- Ni₂GaSi (space group P4/mmm, #123): r²SCAN absorptive part of the interband relative permittivity at 0.5 eV 25, absorptive part of the interband relative permittivity at 0.75 eV 19, absorptive part of the interband relative permittivity at 1 eV 21, absorptive part of the interband relative permittivity at 1.25 eV 20, absorptive part of the interband relative permittivity at 1.5 eV 20, absorptive part of the interband relative permittivity at 2 eV 18
- Cs2ZrO3 (space group Cmcm): r²SCAN Cs rms displacement from equilibrium along a, ⟨u_a²⟩^(1/2), at 298 K 0.136 Å, rms vibrational amplitude of Cs in the b direction at 298 K 0.133 Å, u_rms of Cs along c at 298 K 0.151 Å, Zr rms displacement from equilibrium along a, ⟨u_a²⟩^(1/2), at 298 K 0.104 Å, rms vibrational amplitude of Zr in the b direction at 298 K 0.092 Å, u_rms of Zr along c at 298 K 0.077 Å